* Er2B2O5Cl2 in Pbam: DFT (r2SCAN) Cl 3p orbital occupancy per atom 5.5, centroid of the occupied Cl 3p PDOS (E_VBM = 0) -0.97 eV
* K2MoI4Cl2 in C2/m: r²SCAN+U+rVV10 electron effective mass m* 1.90 m0